Computed values

Q: What does r2SCAN give for TiRu5Ga4 [P4/mmm]?
A: The small-sphere absorption in water over the 400–700 nm range is 11 μm²/μm³ and the small-sphere absorption in water over the 700–1350 nm range is 10 μm²/μm³.

Task: estimate the a model fitted to full electron-phonon transport (PBEsol, on bands fitted to HSE06's) result for the magnesium vanadium nitride Mg₂VN₃ [Cmc2₁, #36].
Answer: peak directionally averaged thermoelectric power factor for holes, predicted by a model fit to full matrix elements 16 μW/(cm K²)

Task: estimate the HSE06 with spin–orbit coupling result for Bi₂Ge₃Te₆ [R3̄m, #166].
Answer: intrinsic Seebeck coefficient at room temperature with DOS scattering 225 μV K⁻¹, intrinsic Seebeck coefficient at 600 K with DOS scattering -42 μV K⁻¹ and intrinsic Seebeck coefficient at 900 K with DOS scattering -91 μV K⁻¹

Task: estimate the r2SCAN result for intermetallic MnIrZn₂ [I4/mmm, #139].
Answer: electronic density of states N(E_F) with SO coupling 0.35 per eV per atom and cohesive energy with SOC 3.47 eV atom⁻¹